{"compound": "La2GeSi", "space_group": "Amm2", "method": "DFT (r2SCAN)", "La 5d partial density of states at the Fermi level per eV per La atom": 0.91, "La 4f partial density of states at the Fermi level per eV per La atom": 0.082, "Ge 4s partial density of states at the Fermi level per eV per Ge atom": 0.012, "Ge 4p partial density of states at the Fermi level per eV per Ge atom": 0.23, "Si 3p partial density of states at the Fermi level per eV per Si atom": 0.23}
{"compound": "C₁₆H₁₈N₂Zn", "space_group": "P1̄", "method": "r²SCAN+rVV10", "density of states effective mass for electrons [m0]": 6.2, "effective conduction band density of states (300 K) [cm^-3]": 3.9e+20, "splitting between the lowest and second-lowest conduction bands [eV]": 0.09, "valence-band hole effective mass [m0]": 10, "mdh* [m0]": 9.2, "NV (300 K) [cm^-3]": 7e+20}
{"compound": "CaBi₄", "space_group": "C2/c", "method": "r²SCAN+rVV10", "ε″ (interband, 0.5 eV)": 37, "ε″ (interband, 0.75 eV)": 53, "ε″ (interband, 1 eV)": 54, "ε″ (interband, 1.25 eV)": 43, "ε″ (interband, 1.5 eV)": 38, "ε″ (interband, 2 eV)": 30}
{"compound": "C₁₂H₄₄Cl₆N₆O₄", "space_group": "P1̄", "method": "r²SCAN+rVV10 shifted to the HSE06 gap", "refractive index n for 589 nm light polarised at 42° to the c axis": 1.61, "refractive index n at 42° from [010] (λ = 589 nm)": 1.62, "refractive index for 589 nm light polarised at an angle of 39° to the a-axis": 1.63}
{"compound": "MgHf₂O₅", "space_group": "Cmcm", "system": "magnesium self-interstitial (Mgᵢ)", "method": "r²SCAN with HSE06 band edges", "remark": "further charges may be stable", "E(2+/0) - E_VBM [eV]": 5.39, "E_CBM - E(2+/0) [eV]": 1.06}
{"compound": "Pt3Ge", "space_group": "C2/m", "system": "(11-1) surface, ending in Pt over PtGe", "method": "DFT (r2SCAN)", "scalar surface stress ½ Tr f (positive if tensile) [N/m]": 5.0}
{"compound": "Sr2Cu6Al3", "space_group": "R-3c", "method": "DFT (r2SCAN)", "Cu quadrupolar coupling magnitude [MHz]": 22.0, "highest zero-field quadrupole resonance frequency of the Cu nuclei [MHz]": 11.6, "zz component of the Al electric-field-gradient tensor in its principal axis system [×10²¹ V/m²]": 1.63, "electric field gradient asymmetry η at the aluminum nucleus": 0.62, "Al quadrupolar coupling magnitude [MHz]": 5.79, "highest zero-field quadrupole resonance frequency of the Al nuclei [MHz]": 1.63}
{"compound": "LaZnGa₂Al", "space_group": "I4̄m2", "method": "DFT (r2SCAN)", "zz component of the Al electric-field-gradient tensor in its principal axis system [×10²¹ V/m²]": -1.91, "electric field gradient asymmetry η at the aluminum nucleus": 0.00, "Al quadrupolar coupling magnitude [MHz]": 6.77, "highest zero-field quadrupole resonance frequency of the Al nuclei [MHz]": 2.03}
{"compound": "Na₄YTi₃Se₈", "space_group": "R3̄m", "method": "DFT (r2SCAN)", "remark": "the magnetic order is undecided", "max. atomic moment [μB]": 0.88, "Js [T]": 0.10, "energy gain of the FM state over the most stable alternative spin configuration [meV per magnetic atom]": 0.0}
{"compound": "Hf6InSb2", "space_group": "P-62m", "method": "DFT (r2SCAN)", "number of electrons in occupied 5s states per Sb atom": 1.4, "centre of gravity of the occupied Sb 5s states with respect to the Fermi energy [eV]": -10.67, "number of electrons in occupied 5p states per Sb atom": 3.6, "centre of gravity of the occupied Sb 5p states with respect to the Fermi energy [eV]": -4.04}
{"compound": "Sr₂RhPdGa₄", "space_group": "Amm2", "method": "DFT (r2SCAN)", "modulus of rigidity (G) [GPa]": 27.7, "elastic modulus [GPa]": 71.9, "Poisson's ratio ν": 0.30, "ρ [g/cm³]": 6.40, "hydrostatic bulk modulus [GPa]": 56.2, "universal anisotropy index A^U": 0.84}
{"compound": "GaCr₃S₅", "space_group": "P1", "method": "DFT (r2SCAN)", "density of states effective mass for electrons [m0]": 3.1, "effective conduction band density of states (300 K) [cm^-3]": 1.4e+20, "energy offset of the next same-spin conduction band [eV]": 0.06, "separation between the spin-up and spin-down conduction band minima [eV]": 0.19, "valence-band hole effective mass [m0]": 2.0, "mdh* [m0]": 1.2}
{"compound": "ordered La₄AlSbSe₀.₅S₁.₅", "space_group": "C2/m", "method": "r²SCAN+SOC", "density of states within about 0.4 eV of the Fermi energy [states/eV per atom]": 0.513}
{"compound": "Ti₂AuGa", "space_group": "Cmmm", "method": "DFT (r2SCAN)", "formation energy from the elements [eV atom⁻¹]": -0.49}
{"compound": "AgInS₂(110) [I4̄2d] on MgAl₂Se₄(0001) [R3̄m]", "method": "r²SCAN+rVV10 with HSE06 band edges", "valence band offset Ev(AgInS₂) − Ev(MgAl₂Se₄) [eV]": -0.83, "conduction band offset Ec(AgInS₂) − Ec(MgAl₂Se₄) [eV]": -1.33}
{"compound": "MgZrAs", "space_group": "P4/nmm", "method": "DFT (r2SCAN)", "V/N [A^3/atom]": 19.4}